Calculated properties

Fe6CoNi2Pd3 (space group C2/m); PET-OMat-S (machine-learned potential); cell volume V (24 atoms): 302.7 Å³; volume per atom: 12.61 Å³